* Cu4Al [P213], electrons: r2SCAN+SOC (remark: The undoped crystal's own electrons and holes change the coefficient by 10 μV/K or more up to 10²¹ per cm³ at 300 K, up to 10²¹ at 600 K and up to 10²¹ at 900 K, and the second set's often at heavier doping and lower temperature too. Those values, of which some even have their sign reversed, hang on the overlap, and on giving electrons and holes the same relaxation time. r2SCAN can close a real gap. HSE06 gives these bands no gap) Seebeck coefficient S at T = 900 K and doping concentration 1e+18 cm⁻³ 3 μV K⁻¹, Seebeck coefficient S at T = 900 K and doping concentration 1e+19 cm⁻³ 3 μV K⁻¹, Seebeck coefficient S at T = 900 K and doping concentration 1e+20 cm⁻³ 3 μV K⁻¹, Seebeck coefficient S at T = 900 K and doping concentration 1e+21 cm⁻³ 0 μV K⁻¹
* huntite-type DyAl3(BO3)4, hole carriers: r2SCAN+SOC (remark: The holes are so heavy that they may hop rather than move in bands, which the calculation assumes) Seebeck coefficient S at T = 900 K and doping concentration 1e+18 cm⁻³ 959 μV K⁻¹, Seebeck coefficient S at T = 900 K and doping concentration 1e+19 cm⁻³ 761 μV K⁻¹, Seebeck coefficient S at T = 900 K and doping concentration 1e+20 cm⁻³ 563 μV K⁻¹, Seebeck coefficient S at T = 900 K and doping concentration 1e+21 cm⁻³ 367 μV K⁻¹
* Ag2HfF6 [P-62m], holes: HSE06+SOC (remark: The holes are so heavy that they may hop rather than move in bands, which the calculation assumes) Seebeck coefficient S at T = 900 K and doping concentration 1e+18 cm⁻³ 926 μV K⁻¹, Seebeck coefficient S at T = 900 K and doping concentration 1e+19 cm⁻³ 727 μV K⁻¹, Seebeck coefficient S at T = 900 K and doping concentration 1e+20 cm⁻³ 529 μV K⁻¹, Seebeck coefficient S at T = 900 K and doping concentration 1e+21 cm⁻³ 333 μV K⁻¹
* Bi2MgSe4 [R-3m, no. 166], hole carriers: HSE06+SOC Seebeck coefficient S at T = 900 K and doping concentration 1e+18 cm⁻³ 46 μV K⁻¹, Seebeck coefficient S at T = 900 K and doping concentration 1e+19 cm⁻³ 331 μV K⁻¹, Seebeck coefficient S at T = 900 K and doping concentration 1e+20 cm⁻³ 179 μV K⁻¹
* SrThBr6 [Pmma, no. 51], hole carriers: HSE06+SOC Seebeck coefficient S at T = 900 K and doping concentration 1e+18 cm⁻³ 714 μV K⁻¹, Seebeck coefficient S at T = 900 K and doping concentration 1e+19 cm⁻³ 516 μV K⁻¹, Seebeck coefficient S at T = 900 K and doping concentration 1e+20 cm⁻³ 321 μV K⁻¹, Seebeck coefficient S at T = 900 K and doping concentration 1e+21 cm⁻³ 141 μV K⁻¹
* Mg2CoH5 [P4/nmm], holes: r2SCAN+SOC (remark: The undoped crystal's own electrons and holes change the coefficient by 10 μV/K or more up to 10¹⁹ per cm³ at 600 K and up to 10²⁰ at 900 K, and the second set's often at heavier doping and lower temperature too. Those values, of which some even have their sign reversed, hang on the gap, and on giving electrons and holes the same relaxation time. r2SCAN usually makes a gap too narrow. HSE06 gives these bands a gap of 1.32 eV) Seebeck coefficient S at T = 900 K and doping concentration 1e+18 cm⁻³ -160 μV K⁻¹, Seebeck coefficient S at T = 900 K and doping concentration 1e+19 cm⁻³ -104 μV K⁻¹, Seebeck coefficient S at T = 900 K and doping concentration 1e+20 cm⁻³ 238 μV K⁻¹, Seebeck coefficient S at T = 900 K and doping concentration 1e+21 cm⁻³ 145 μV K⁻¹
* BaSb2B2O7 [R32], holes: r2SCAN+SOC Seebeck coefficient S at T = 900 K and doping concentration 1e+18 cm⁻³ 666 μV K⁻¹, Seebeck coefficient S at T = 900 K and doping concentration 1e+19 cm⁻³ 468 μV K⁻¹, Seebeck coefficient S at T = 900 K and doping concentration 1e+20 cm⁻³ 273 μV K⁻¹, Seebeck coefficient S at T = 900 K and doping concentration 1e+21 cm⁻³ 98 μV K⁻¹
* ZnInON [Pmc2_1, no. 26], hole carriers: r2SCAN+SOC (remark: The undoped crystal's own electrons and holes change the coefficient by 10 μV/K or more up to 10¹⁸ per cm³ at 300 K, up to 10¹⁹ at 600 K and up to 10²⁰ at 900 K, and the second set's often at heavier doping and lower temperature too. Those values, of which some even have their sign reversed, hang on the gap, and on giving electrons and holes the same relaxation time. r2SCAN usually makes a gap too narrow. HSE06 gives these bands a gap of 1.10 eV) Seebeck coefficient S at T = 900 K and doping concentration 1e+18 cm⁻³ -84 μV K⁻¹, Seebeck coefficient S at T = 900 K and doping concentration 1e+19 cm⁻³ -37 μV K⁻¹, Seebeck coefficient S at T = 900 K and doping concentration 1e+20 cm⁻³ 276 μV K⁻¹, Seebeck coefficient S at T = 900 K and doping concentration 1e+21 cm⁻³ 181 μV K⁻¹